Simulation summary

With r2SCAN+rVV10, we obtain for the PtSeS/WS$_{2}$ vdW heterojunction a binding energy of 16.19 meV/Å², a spacing of 3.395 Å and an interface dipole of 0.071 eV. Calculations on the MoSeTe/ZrS$_{2}$ vdW heterojunction with r2SCAN+rVV10 (remark: unreliable, as it has next to no gap) yield a binding energy of 16.19 meV/Å², a spacing of 3.552 Å and an interface dipole of -0.464 eV. Calculations on the MoTeSe/PtTeS vdW heterojunction with r2SCAN+rVV10 yield a binding energy of 16.73 meV/Å², a spacing of 3.33 Å and an interface dipole of -0.225 eV. Calculations on the HfS$_{2}$/HfSe$_{2}$ vdW heterojunction with r2SCAN+rVV10 yield a binding energy of 13.76 meV/Å², a spacing of 3.365 Å and an interface dipole of 0.007 eV.